Crystal	Space group	System	Functional	Average frequency-normalised phonon broadening at 300 K from r2SCAN+U Boltzmann transport calculations [%]	off-diagonal share of the phonon thermal conductivity at 300 K in an r2SCAN+U BTE calculation [%]
Mn₃Cr(PO₄)₄	P1	temperature: 300	Boltzmann equation in r2SCAN+U	1.72	6.68